First-principles data

r2SCAN+rVV10 gives Ni$_{2}$SiTe$_{4}$ (C2/m) a D$_{calc}$ of 6.47 g/cm^3, a ΔE vs. competing phases of 60 meV atom⁻¹, an energy of cohesion of 3.71 eV per atom and a DOS at E$_{F}$ of 0.20 per eV per atom.
DFT-r2SCAN predicts that TlSr$_{2}$NbO$_{6}$ (P2$_{1}$/c) (at 300 K) has a phonon frequency below which 50% of the heat is carried of 49 cm⁻¹ and a phonon frequency below which 90% of the heat is carried of 183 cm⁻¹.